Simulation summary

According to mBEEF, Nb₄W₂Mo₃ in P3̄m1, No. 164 (-1% biaxial strain parallel to (0001)) (remark: doubtful) has a density of states within about 0.2 eV of the Fermi level of 0.545 states/eV per atom.
At the r2SCAN meta-GGA level, CuAlSeS in Cc (temperature: 600, carriers: holes, doping: 19) shows a ratio of the best axis's peak power factor with holes at 600 K by AMSET to the worst axis's at that doping of 1.8, a peak figure of merit with holes at 600 K for an assumed lattice of 0.34, a holes' deformation potential of 0.7 eV, an electronic permittivity, as AMSET was given it of 6.5, a static permittivity, as AMSET was given it of 8.4 and a polar phonon's effective energy of 46 meV.
According to DD-RSH-CAM, the Cl_O defect in breyite (CaSiO₃) in P1̄, No. 2 (atomic position 2i: 0.41, 0.38, 0.41) has a transition level above valence band (+1/-1) of 6.39 eV and a transition level below conduction band (+1/-1) of 2.48 eV.
According to r2SCAN meta-GGA, Mg₈PdAu₂ in C2/m, No. 12 has a unscreened plasma energy of free electrons of 6.24 eV, a least unscreened plasma energy over polarisations of 5.46 eV, a lowest plasmon of 10.28 eV, a plasmonic quality −ε1/ε2 at 633 nm of 0.94, a sunlight absorbed by an opaque piece of 21 % and a daylight through a 10 nm film of 25 %.